When monoclinic Cu<sub>3</sub>O<sub>4</sub> (space group P2<sub>1</sub>/c, No. 14) is calculated with r²SCAN+U+rVV10, the total magnetic moment is 0.00 μB per formula unit.
When AlB2-type MgB<sub>2</sub> is calculated with GGA-PBE, the net moment per formula unit is 0.00 μB.
We ran r²SCAN on ZrAlSi (space group Cmcm) and found that its total magnetic moment is 0.00 μB/formula unit.
We ran r²SCAN on Ga2TeSe2 (space group Cc) and found that its net moment per formula unit is 0.00 μB.
We ran r²SCAN on orthorhombic LiCaFeAs<sub>2</sub> (space group Cmc2<sub>1</sub>, No. 36) and found that its total magnetic moment per formula unit is 0.00 μB.
When tetragonal Os<sub>2</sub>GaGe<sub>2</sub> (space group P-4c2, No. 116) is calculated with r²SCAN (remark: the magnetic order is undecided), the net moment is 0.4 μB/formula unit.
We ran r²SCAN on Li2MnSn (space group F-43m) and found that its net moment is 0.00 μB per formula unit.
We ran r²SCAN+rVV10 on orthorhombic LiAsF<sub>6</sub>·H<sub>2</sub>O (space group Imma, No. 74) and found that its net moment is 0.00 μB/formula unit.
When orthorhombic Ca<sub>2</sub>SiSe<sub>4</sub> (space group Pnma, No. 62) is calculated with HSEsol, the magnetic moment is 0.00 μB per formula unit.
We ran r²SCAN on monoclinic Mn<sub>2</sub>TiS<sub>4</sub> (space group C2/m, No. 12) and found that its total magnetic moment is 0.00 μB per formula unit.
We ran r²SCAN on orthorhombic K<sub>2</sub>CoMnS<sub>4</sub> (space group Fddd, No. 70) and found that its net magnetic moment is 0.00 μB per formula unit.
When V2MoZn (space group P4/nmm) is calculated with GGA-PBEsol (remark: another spin order may be lower), the magnetic moment is 0.76 μB per formula unit.
We ran HSE on orthorhombic Rb<sub>2</sub>TlInH<sub>4</sub> (space group Amm2, No. 38) and found that its net magnetic moment is 0.00 μB/formula unit.
We ran GGA-PBEsol on cubic TaNi<sub>12</sub>Si<sub>3</sub> (space group Im-3m, No. 229) and found that its magnetic moment is 0.00 μB/formula unit.
When tetragonal BaNd<sub>2</sub>CuO<sub>5</sub> (space group P4/mbm, No. 127) is calculated with HSEsol (remark: 4f moments left out), the magnetic moment per formula unit is 1.00 μB.
We ran WC on trigonal CoAg<sub>2</sub>Cu<sub>5</sub> (space group P3m1, No. 156) (remark: another spin order may be lower) and found that its total magnetic moment is 1.60 μB/formula unit.
When tetragonal CoTiN<sub>2</sub> (space group I-42d, No. 122) is calculated with r²SCAN, the magnetic moment per formula unit is 0.00 μB.
When Rb2LiCrBr6 (space group P-3m1) is calculated with GGA-PBEsol (remark: other calculations of this phase find no net moment), the net magnetic moment is 3.0 μB per formula unit.
We ran r²SCAN on cubic K<sub>3</sub>AlC<sub>6</sub> (space group Pm-3m, No. 221) and found that its magnetic moment is 0.00 μB per formula unit.
When tetragonal Ru<sub>2</sub>CoNi (space group P4/mmm, No. 123) is calculated with rSCAN (remark: another spin order may be lower), the net magnetic moment per formula unit is 2.55 μB.
When NiRhSb (space group P4/nmm) is calculated with r²SCAN, the net moment is 0.00 μB per formula unit.
When α-cristobalite GaPO<sub>4</sub> is calculated with r²SCAN, the total magnetic moment is 0.00 μB/formula unit.
When orthorhombic Nb<sub>2</sub>Te<sub>5</sub> (space group Cmcm, No. 63) is calculated with r²SCAN+rVV10 (remark: the magnetic order is undecided), the magnetic moment per formula unit is 0.1 μB.
When BaZnAsH (space group P3m1) is calculated with GGA-PBE, the net magnetic moment is 0.00 μB per formula unit.
We ran r²SCAN+U on BiNiO(AsO4) (space group P-1) and found that its magnetic moment is 0.00 μB/formula unit.
When tetragonal MgZrN<sub>2</sub> (space group I4<sub>1</sub>/amd, No. 141) is calculated with GGA-PBE, the magnetic moment per formula unit is 0.00 μB.
We ran r²SCAN+rVV10 on monoclinic La<sub>3</sub>As<sub>4</sub> (space group Cm, No. 8) and found that its magnetic moment is 0.00 μB/formula unit.
We ran rev-vdW-DF2+SOC on cubic Sr<sub>2</sub>IrNiO<sub>6</sub> and found that its net moment is 0.00 μB per formula unit.
When tetragonal MgHfF<sub>6</sub> (space group P4/mmm, No. 123) is calculated with PBE0, the magnetic moment per formula unit is 0.00 μB.
When Mg3Sb2 (space group P-3m1) is calculated with r²SCANh, the magnetic moment is 0.00 μB/formula unit.
When hexagonal WO<sub>3</sub> (space group P6, No. 168) is calculated with r²SCAN, the total magnetic moment is 0.00 μB/formula unit.
When orthorhombic TiHg (space group Pmma, No. 51) is calculated with MS-B86bl (remark: another spin order may be lower), the net magnetic moment is 1.35 μB/formula unit.